Simulation summary

crystal, space group, case, theory, result
MnSn5Se6, C2/m, "(131) surface, ending in Se over MnSn5Se4", r2SCAN+rVV10, local magnetic moment of the topmost Mn atoms 4.32 μB
Pd3Pt2Ag, P4/mmm, "(101) surface, ending in Pd (out of PdPt) over Pt (out of PdPt) and PdAg", r2SCAN meta-GGA, local magnetic moment of the topmost Pd atoms 0.09 μB
AlV₂O₄ (001) surface, I4₁/amd, terminated by half a layer of Al over V₂O₄, r2SCAN meta-GGA, local magnetic moment of the topmost V atoms 1.47 μB
Fe₆Al₂B (10-10) surface, P-62m, terminated by Fe over Al, r2SCAN meta-GGA, local magnetic moment of the topmost Fe atoms 2.84 μB
Fe₃Co (010) surface, Cmcm, terminated by Fe₃Co over Fe₃Co, r2SCAN meta-GGA, local magnetic moment of the topmost Fe atoms 3.01 μB; local magnetic moment of the topmost Co atoms 1.96 μB
RbMnP₂O₇ (100) surface, P2₁/c, terminated by O over PO and 2 O, r2SCAN+U, local magnetic moment of the topmost Mn atoms 3.33 μB
PdPt₂ (103) surface, I4/mmm, terminated by PdPt₂ over PdPt₂, r2SCAN meta-GGA, local magnetic moment of the topmost Pt atoms 0.26 μB; local magnetic moment of the topmost Pd atoms 0.24 μB
RbOs₂O₆ beta-pyrochlore (111) surface, -, terminated by half a layer of Os over Rb, r2SCAN meta-GGA, local magnetic moment of the topmost Os atoms 0.73 μB
Na₂Ti₂Sb₂O (001) surface, I4/mmm, terminated by Na over Sb, r2SCAN meta-GGA, local magnetic moment of the topmost Ti atoms 0.53 μB
Sr2Cr3O8, P-1, "(010) surface, ending in O over O and Sr", r2SCAN+U, local magnetic moment of the topmost Cr atoms 1.54 μB
CrAl₂ (001) surface, Pnma, terminated by Al over Cr, r2SCAN meta-GGA, local magnetic moment of the topmost Cr atoms 3.47 μB
La2MgRhO6, P21/c, "(111) surface, ending in 4 O over O", r2SCAN meta-GGA, local magnetic moment of the topmost Rh atoms 0.52 μB
Sc₄S (01-15) surface, R-3m, terminated by Sc over Sc₂S, r2SCAN meta-GGA, local magnetic moment of the topmost Sc atoms 0.40 μB
cotunnite-type EuCl₂ (100) surface, -, terminated by Cl over Cl and 2 Eu, r2SCAN+rVV10, local magnetic moment of the topmost Eu atoms 6.88 μB
Rb₂Co₃S₄ (112) surface, Ibam, terminated by S over Rb, r2SCAN meta-GGA, local magnetic moment of the topmost Co atoms 2.06 μB
NbCrGe (10-10) surface, P-62m, terminated by Nb over Ge, r2SCAN meta-GGA, local magnetic moment of the topmost Nb atoms 0.87 μB; local magnetic moment of the topmost Cr atoms 3.12 μB
La₂CoGa₆ (111) surface, Fm-3m, terminated by 3 Ga over La, r2SCAN meta-GGA, local magnetic moment of the topmost Co atoms 1.23 μB
SrMnSeO₆ (0001) surface, P312, terminated by half a layer of Sr over 3 O, r2SCAN+U, local magnetic moment of the topmost Mn atoms 2.55 μB